Computed values

| crystal | space group | method | remark | result |
|---|---|---|---|---|
| Bi2 K2 S1 Sc2 | I4/mmm | r2SCAN+rVV10 | - | cell volume V 433.0 Å³; number of formula units Z 2; volume per atom 30.93 Å³ |
| Au2 Mg2 Sc1 | Pmmn | r²SCAN | - | cell volume V 208.3 Å³; number of atoms in the cell 10; volume per atom 20.83 Å³ |
| MgZn3S2Se2 | Pmm2 | HSE | - | cell volume V 177.8 Å³; number of formula units Z 1 |
| Bi1 Pt8 Sc2 | P4/mmm | r²SCAN | - | cell volume V 189.8 Å³; number of formula units Z 1; volume per atom 17.25 Å³ |
| cubic Laves phase Au2Na | - | GGA-PBEsol | - | cell volume V 482.1 Å³; number of formula units Z 8 |
| Al2 Ga1 N6 Sc3 | Cm | PET-MAD-S 1.6+D3(BJ) (machine-learned potential) | - | cell volume V (Z = 2) 287.2 Å³ |
| spinel CdRh2O4 | - | PET-MAD-S 1.6 (machine-learned potential) | - | cell volume V 677.4 Å³; number of formula units Z 8; volume per atom 12.10 Å³ |
| cubic BaFeO3 | - | RPBE | - | cell volume V 64.81 Å³; number of formula units Z 1; volume per atom 12.96 Å³ |
| Ca1 Ni1 Si2 | P6_3/mmc | AM05 | - | cell volume V (8 atoms) 134.5 Å³; volume per atom 16.82 Å³ |
| Be1 O1 | P4_2/mnm | r²SCAN | - | cell volume V 56.88 Å³; number of atoms in the cell 8 |
| pyrite-type SiN2 | - | r²SCAN | - | cell volume V (Z = 4) 87.57 Å³ |
| Ba1 Cd4 O6 Sr1 | C2/m | PET-OMat-S (machine-learned potential) | - | cell volume V (24 atoms) 371.6 Å³; volume per atom 15.48 Å³ |
| Mo1 N2 Zr2 | I4/mmm | GGA-PBEsol | - | cell volume V 377.7 Å³; number of formula units Z 6 |
| demicheleite-(Cl) (BiSCl) | - | BLYP | it relaxed far from the starting structure | cell volume V 440.8 Å³; number of atoms in the cell 12 |
| Bi2 F1 In1 O4 | C2/m | r²SCAN | - | cell volume V (Z = 2) 225.1 Å³ |
| Pt1 S8 Sn3 | P-3m1 | rVV10 | - | cell volume V 268.5 Å³; number of formula units Z 1 |
| Ag1 Cu1 Ga4 | P4/mmm | r²SCAN | - | cell volume V (6 atoms) 104.9 Å³ |
| Bi2AlS4I | C2/m | optB86b-vdW | - | cell volume V 408.2 Å³; number of atoms in the cell 16; volume per atom 25.51 Å³ |
| La3ZnGe2 | Pnma | r²SCAN | - | cell volume V 655.2 Å³; number of formula units Z 4 |
| Ge1 Te2 | P-3m1 | WC | - | cell volume V (3 atoms) 81.48 Å³ |
| As1 Ga4 In2 P5 | Cm | SevenNet-l3i5 (machine-learned potential) | - | cell volume V 554.0 Å³; number of atoms in the cell 24; volume per atom 23.08 Å³ |
| LaYBi | Fmmm | GGA-PBEsol | - | cell volume V 711.6 Å³; number of atoms in the cell 24; volume per atom 29.65 Å³ |
| Ge1 Ni2 Ti1 | P6_3/mmc | r²SCAN | - | cell volume V 103.3 Å³; number of formula units Z 2 |
| CsAgCl2 | P4/nmm | HSE | - | cell volume V (Z = 2) 260.5 Å³; volume per atom 32.56 Å³ |